Computed values

## Ba$_2$MnIr$_3$O$_{12}$ (10$\bar{1}$1) surface (space group R$\bar{3}$m), terminated by O over 2 O and, on the other side, terminated by 3 O over MnIr$_2$
DFT (r2SCAN) results
average surface energy of the two slab faces: 1.01 J m-2
mean tensile surface stress τ (in-plane average): -0.1 N/m

## Ag$_2$MgSiS$_4$ (112) surface (space group I$\bar{4}$), terminated by S over 2 S and, on the other side, terminated by S over Ag$_2$MgSi
DFT (r2SCAN) results
average surface energy of the two slab faces: 0.59 J m-2
occupied surface-state energy relative to the VBM: 0.54 eV
mean tensile surface stress τ (in-plane average): 0.0 N/m

## ordered Cd$_{0.25}$Zn$_{0.75}$Se (001) surface (space group P$\bar{4}$m2), terminated by a half layer of Zn over Se, Zn, Se and Zn and, on the other side, terminated by a half layer of Zn over Se and Cd
r2SCAN+rVV10 results
average surface energy of the two slab faces: 0.67 J m-2
mean tensile surface stress τ (in-plane average): -0.1 N/m

## YNi4Al8 (space group I4/mmm), (110) surface, ending in half a plane of Al over 2 Al and 2 Ni and, on the other side, ending in half a plane of Al over YNi2
DFT (r2SCAN) results
average surface energy of the two slab faces: 1.98 J m-2
mean tensile surface stress τ (in-plane average): 2.2 N/m

## Ir$_3$B$_2$ (011) surface (space group Imma), terminated by B (out of IrB) over Ir and, on the other side, terminated by Ir (out of IrB) over Ir
DFT (r2SCAN) results
average surface energy of the two slab faces: 2.65 J m-2
mean tensile surface stress τ (in-plane average): 3.7 N/m

## Ba$_2$Cu$_3$O$_5$ (011) surface (space group Immm), terminated by O over Cu and, on the other side, terminated by Ba over O
DFT (r2SCAN) results
average surface energy of the two slab faces: 0.98 J m-2
mean tensile surface stress τ (in-plane average): 2.0 N/m

## Lu$_2$Ni$_3$B$_6$ (010) surface (space group Cmmm), terminated by Lu over Lu and, on the other side, terminated by 2 B over Ni$_3$B$_2$
DFT (r2SCAN) results
average surface energy of the two slab faces: 2.81 J m-2
mean tensile surface stress τ (in-plane average): -1.9 N/m

## Ni$_7$Ir (100) surface (space group Fm$\bar{3}$m), terminated by Ni$_3$Ir over 4 Ni and, on the other side, terminated by 4 Ni over Ni$_3$Ir
DFT (r2SCAN) results
average surface energy of the two slab faces: 2.55 J m-2
mean tensile surface stress τ (in-plane average): 2.3 N/m

## Zn$_2$InSbO$_6$ (11$\bar{2}$0) surface (space group R3), terminated by O over 2 O and, on the other side, terminated by 2 O over O
DFT (r2SCAN) results
average surface energy of the two slab faces: 1.45 J m-2
occupied surface-state energy relative to the VBM: 0.54 eV
mean tensile surface stress τ (in-plane average): 2.1 N/m

## CaBe2Ge2-type SrPd$_2$Sb$_2$ (001) surface, terminated by Sr over Sb and, on the other side, terminated by Pd over 2 Sb
DFT (r2SCAN) results
average surface energy of the two slab faces: 0.89 J m-2
mean tensile surface stress τ (in-plane average): -0.2 N/m

## SbP$_3$O$_9$ (31$\bar{2}$) surface (space group Cc), terminated by O over O and O and, on the other side, terminated by SbO$_2$ over O
DFT (r2SCAN) results
average surface energy of the two slab faces: 0.71 J m-2
mean tensile surface stress τ (in-plane average): 0.1 N/m

## PrV$_2$Al$_{20}$ (111) surface (space group Fd$\bar{3}$m), terminated by Pr over 3 Al and, on the other side, terminated by 3 Al over 3 Al and 6 Al
DFT (r2SCAN) results
average surface energy of the two slab faces: 1.07 J m-2
mean tensile surface stress τ (in-plane average): 2.3 N/m

## La$_5$AgZn$_4$ (100) surface (space group P4/mmm), terminated by 5 La over AgZn$_4$ and, on the other side, terminated by AgZn$_4$ over 5 La
DFT (r2SCAN) results
average surface energy of the two slab faces: 1.09 J m-2
mean tensile surface stress τ (in-plane average): 0.5 N/m

## LaMg3 (space group Fm-3m), (100) surface, ending in LaMg over 2 Mg and, on the other side, ending in 2 Mg over LaMg
DFT (r2SCAN) results
average surface energy of the two slab faces: 0.92 J m-2
mean tensile surface stress τ (in-plane average): 1.3 N/m

## Cu$_2$MgSnTe$_4$ (103) surface (space group I$\bar{4}$), terminated by Te over Cu and, on the other side, terminated by Cu over Te and Mg
r2SCAN+rVV10 results
average surface energy of the two slab faces: 0.60 J m-2
mean tensile surface stress τ (in-plane average): 0.7 N/m

## CaGa2 (space group P63/mmc), (0001) surface, ending in Ga over Ga and, on the other side, ending in Ca over Ga
DFT (r2SCAN) results
average surface energy of the two slab faces: 0.93 J m-2
mean tensile surface stress τ (in-plane average): 0.8 N/m